First-principles data

According to DFT-r2SCAN, barium gadolinium fluoride [C2/c] (evaluated at temperature T = 300 K) has an a-axis κph within one 100 nm crystallite of 2.1 W/mK, a b-axis lattice thermal conductivity of a single 100 nm grain of 1.2 W/mK and an intragranular κ_lat along the c axis (grain size 100 nm) of 1.9 W/mK.
At the r2SCAN+rVV10 level, MgGa2Se4 [R-3m] (at 300 K) shows an a-axis κph within one 100 nm crystallite of 7.7 W/mK, a b-axis lattice thermal conductivity of a single 100 nm grain of 7.7 W/mK and an intragranular κ_lat along the c axis (grain size 100 nm) of 0.70 W/mK.
At the DFT-r2SCAN level, SmCrS3 [Pnma] (evaluated at temperature T = 300 K) shows an a-axis κph within one 100 nm crystallite of 1.8 W/mK, a b-axis lattice thermal conductivity of a single 100 nm grain of 5.2 W/mK and an intragranular κ_lat along the c axis (grain size 100 nm) of 2.2 W/mK.
At the DFT-r2SCAN level, BaMg2V2O8 [I4_1/acd] (evaluated at temperature T = 600 K) shows an a-axis κph within one 100 nm crystallite of 1.5 W/mK, a b-axis lattice thermal conductivity of a single 100 nm grain of 1.5 W/mK and an intragranular κ_lat along the c axis (grain size 100 nm) of 2.3 W/mK.